Within r2SCAN, monoclinic Fe2Co3Pt4 in C2/m is found to have a magnetization of 1.33 T and a spin polarisation at the Fermi level of -60 %.
monoclinic Ba2CaCuSb2F14 in C2/c was studied in r2SCAN+U, where its magnetization equals 0.038 T.
Within r2SCAN+rVV10, tetragonal EuBi3O4Cl3 in I4mm is found to have a magnetization of 0.38 T and a spin polarisation at the Fermi level of 86 %.
Within r2SCAN+rVV10, monoclinic Rb2MnSc2Se6 in C2/m is found to have a magnetization of 0.11 T.
monoclinic LiNpF6 in C2/m was studied in r2SCAN+U, where its magnetization equals 0.19 T.
cubic CuCdCr4Se8 in F-43m was studied in r2SCAN, where its magnetization equals 0.44 T and its spin polarisation at the Fermi level equals 65 %.
tetragonal GaCrTiO6 in P42nm was studied in r2SCAN+U, where its magnetization equals 0.13 T.
Within r2SCAN, monoclinic Sr4InGe in C2/c is found to have a magnetization of 0.006 T and a spin polarisation at the Fermi level of -70 %.
orthorhombic Sr19Cu19O41 in Cmmm was studied in r2SCAN, where its magnetization equals 0.006 T and its spin polarisation at the Fermi level equals -29 %.
monoclinic CrP4 in C2/c was studied in r2SCAN, where its magnetization equals 0.071 T and its spin polarisation at the Fermi level equals -66 %.
monoclinic Gd2Y2CBr5 in C2/m was studied in r2SCAN+rVV10, where its magnetization equals 0.014 T and its spin polarisation at the Fermi level equals 22 %.
EuGaAl3 in I4mm was studied in r2SCAN, where its magnetization equals 0.80 T and its spin polarisation at the Fermi level equals 21 %.
monoclinic Li2VOF4 in Cc was studied in r2SCAN+U, where its magnetization equals 0.14 T.
rhombohedral Fe6CoPd in R-3m was studied in r2SCAN, where its magnetization equals 2.28 T and its spin polarisation at the Fermi level equals -18 %.
Within r2SCAN, tetragonal Cr3Ni12In in P4/mmm is found to have a magnetization of 0.37 T and a spin polarisation at the Fermi level of 85 %.
orthorhombic CeRuH5 in Immm was studied in r2SCAN, where its magnetization equals 0.015 T and its spin polarisation at the Fermi level equals -1 %.
Within r2SCAN+U, tetragonal CrNbVO6 in P42nm is found to have a magnetization of 0.49 T.
ScTaFe4 in F-43m was studied in r2SCAN, where its magnetization equals 1.02 T and its spin polarisation at the Fermi level equals 11 %.
Within r2SCAN+U, cubic Ra2AmWO6 in Fm-3m is found to have a magnetization of 0.51 T and a spin polarisation at the Fermi level of 100 %.
YMn4Ga4Al4 in I4/mmm was studied in r2SCAN, where its magnetization equals 0.63 T and its spin polarisation at the Fermi level equals -27 %.
trigonal RbBaUI6 in P-31c was studied in r2SCAN+U, where its magnetization equals 0.072 T.
Within r2SCAN, SrCa2Au in Pnma is found to have a magnetization of 0.028 T and a spin polarisation at the Fermi level of 18 %.
Within r2SCAN+U, Sr2MnF6 in P42/mnm is found to have a magnetization of 0.38 T.
Within r2SCAN, cubic NiIrZnGa in F-43m is found to have a magnetization of 0.029 T and a spin polarisation at the Fermi level of 6 %.